r²SCAN run on Ga2IrCa2 in C2/m finished: hull distance = 41 meV atom⁻¹, E_coh = 4.02 eV per atom, DOS at the Fermi level = 0.43 per eV per atom, bare Sommerfeld coefficient = 5.10 mJ/(mol K²), crystallographic density Dx = 6.15 g/cm³, ΔEf with SOC = -0.616 eV per atom
r²SCAN run on cubic Laves phase Rh2Ca finished: CV,m at 50 K = 24.6 J/(mol K), CV,m at 100 K = 51.6 J/(mol K), CV,m at 200 K = 67.5 J/(mol K), CV,m at 298 K = 71.4 J/(mol K), CV,m at 600 K = 73.8 J/(mol K), CV,m at 1000 K = 74.4 J/(mol K)